{"compound": "ScMoF6", "space_group": "Fm-3m, #225", "system": "(1 0 0) slab, terminated by half a plane of F over ScMoF4 and 2 F", "method": "r2SCAN+U", "surface energy [J/m2]": 0.72}
{"compound": "Cr3GaHfSe8", "space_group": "R3m, #160", "system": "neutral H interstitial, 26-atom cell", "method": "PBEsol+DMFT", "largest lasting moment of a d shell in the paramagnet [μB]": 3.363, "largest instantaneous moment of a d shell [μB]": 3.556}
{"compound": "MgInSb", "space_group": "Pnma, #62", "system": "at 300 K", "method": "r2SCAN+rVV10", "frequency below which heat is carried (50%) [cm-1]": 24, "frequency below which heat is carried (90%) [cm-1]": 105}
{"compound": "SiC7", "space_group": "P-43m, #215", "system": "temperature: 300, grain: 20, mass of: Si, mass: 12.0", "method": "Boltzmann equation in r2SCAN, with Si's mass set to 12", "share of the lattice thermal conductivity that is tunnelling between modes at 300 K by the Boltzmann equation in r2SCAN, with one element's mass changed [%]": 0.00, "share of the heat-carrying phonons' scattering that is by four-phonon collisions at 300 K by the Boltzmann equation in r2SCAN, with one element's mass changed [%]": 1.0, "free path beyond which half of the heat is carried at 300 K by the Boltzmann equation in r2SCAN, with one element's mass changed [nm]": 159.0, "lattice thermal conductivity along a at 300 K by the Boltzmann equation in r2SCAN, with one element's mass changed [W/(m K)]": 315.17, "lattice thermal conductivity along b at 300 K by the Boltzmann equation in r2SCAN, with one element's mass changed [W/(m K)]": 315.17, "lattice thermal conductivity along c at 300 K by the Boltzmann equation in r2SCAN, with one element's mass changed [W/(m K)]": 315.17}
{"compound": "Ba4AuTe3", "space_group": "Pmmm, #47", "method": "r2SCAN+rVV10", "magnetisation [T]": 0.029, "spin polarisation at Fermi level [%]": 47}
{"compound": "RbZnScF6", "space_group": "Imma, #74", "method": "r2SCAN shifted to the HSE06 gap", "refractive index at long wavelengths": 1.43, "electronic permittivity": 2.04, "refractive index at 589 nm": 1.44, "birefringence at long wavelengths": 0.020, "birefringence at 589 nm": 0.021, "Abbe number": 83}
{"compound": "LiSr2NH2", "space_group": "Pnma, #62", "system": "hole carriers", "method": "HSE06 + SOC", "remark": "The holes are so heavy that they may hop rather than move in bands, which the calculation assumes", "Seebeck coefficient at 900 K (doping 1e+18 per cm³) [μV/K]": 869, "Seebeck coefficient at 900 K (doping 1e+19 per cm³) [μV/K]": 671, "Seebeck coefficient at 900 K (doping 1e+20 per cm³) [μV/K]": 472, "Seebeck coefficient at 900 K (doping 1e+21 per cm³) [μV/K]": 273}
{"compound": "BaYBS4", "space_group": "P2_1/m, #11", "method": "DFT (r2SCAN)", "remark": "elastically unstable", "elastic constant (C46) [GPa]": -4.6}
{"compound": "Mg2Ir3Sn", "space_group": "R-3m", "method": "DFT (r2SCAN)", "resistivity times mean free path along worst axis [×10⁻¹⁶ Ω m²]": 22.0, "spin polarisation of current [%]": 19}
{"compound": "CuAl2-type Mn2B", "system": "(3 3 2) slab", "method": "DFT (r2SCAN)", "work function [eV]": 4.46}
{"compound": "Pd2InSb", "space_group": "P-6m2, #187", "method": "DFT (r2SCAN)", "interband ε2 (0.5 eV)": 19, "interband ε2 (0.75 eV)": 23, "interband ε2 (1 eV)": 34, "interband ε2 (1.25 eV)": 23, "interband ε2 (1.5 eV)": 15, "interband ε2 (2 eV)": 14}
{"compound": "WZnAl2", "space_group": "I4/mmm, #139", "system": "Ge atom occupying an Al lattice site, 1 in 18", "method": "DFT (LDA)", "remark": "doubtful: it includes the strain energy of another functional's geometry", "substitution energy [eV]": 0.65}